Formula	Theory	Calculated energy of the minimum direct gap above E_g in G₀W₀ with SO coupling [eV]
hexagonal perovskite Nb4Ba5O15	G0W0@r2SCAN (with r2SCAN's spin-orbit coupling added)	0.00